amorphous Ga2O3, Sn on Ga's site, mean over sites, Fermi level at the valence band's top, against grey Sn and α-Ga; r2SCAN meta-GGA (remark: the same calculation in HSE06 failed its lab check; a learned potential made the glass); formation energy E^f[X^q] at q = +1: -0.39 eV; formation energy E^f[X^q] at q = 0: 2.42 eV; formation energy E^f[X^q] at q = -1: 4.83 eV
glassy O₀.₄₅₄₅Si₀.₃₆₃₆N₀.₁₈₁₈, boron atom occupying a silicon site (B_Si), site average, Fermi energy at the valence-band edge, reference phases α-rhombohedral B and pure Si; r2SCAN meta-GGA (remark: the same calculation in HSE06 failed its lab check in oxides; a learned potential made the glass); formation energy E^f[X^q] at q = 0: 2.24 eV; formation energy E^f[X^q] at q = -1: 3.22 eV
glassy O₀.₆La₀.₄, calcium atom occupying a lanthanum site (Ca_La), Δμ_Ca = 0 (fcc), Δμ_La = 0 (dhcp), E_F − E_VBM = 0, site average; r2SCAN meta-GGA (remark: the same calculation in HSE06 failed its lab check; a learned potential made the glass); formation energy E^f[X^q] at q = 0: 3.33 eV; formation energy E^f[X^q] at q = -1: 3.47 eV
glassy O₀.₆Sc₀.₄, interstitial oxygen (Oᵢ), averaged over sites, E_F = E_VBM, relative to O₂ molecules; r2SCAN meta-GGA (remark: the same calculation in HSE06 failed its lab check; a learned potential made the glass); formation energy E^f[X^q] at q = +1: 0.19 eV; formation energy E^f[X^q] at q = 0: 0.35 eV; formation energy E^f[X^q] at q = -1: 1.69 eV; formation energy E^f[X^q] at q = -2: 2.41 eV
rocksalt sodium bromide, neutral bromine monovacancy (V_Br), neutral charge state, unpaired electrons: 1; CCSD(T) embedded in RPA+ (remark: In sodium's salts so few virtual orbitals probably leave it 0.1 to 0.3 eV too low; this method missed its lab check); energy of formation taking half the total energy of an isolated Br₂ molecule as the reference: 4.60 eV
amorphous Ta2O5, La on Ta's site, mean over sites, Fermi level at the valence band's top, against double hcp La and bcc Ta; r2SCAN meta-GGA (remark: the same calculation in HSE06 failed its lab check; a learned potential made the glass); formation energy E^f[X^q] at q = 0: 2.66 eV; formation energy E^f[X^q] at q = -1: 4.14 eV; formation energy E^f[X^q] at q = -2: 4.85 eV
CsBr, neutral Br vacancy, CsCl-type, charge 0, unpaired electrons: 1; HSE06 hybrid DFT (remark: this method missed its lab check); energy of formation taking half the total energy of an isolated Br₂ molecule as the reference: 4.28 eV
glassy O₀.₆In₀.₄, germanium atom occupying an indium site (Ge_In), mean over sites, Fermi level at the valence band's top, against Ge and tetragonal In; r2SCAN meta-GGA (remark: the same calculation in HSE06 failed its lab check; a learned potential made the glass); formation energy E^f[X^q] at q = +1: -1.64 eV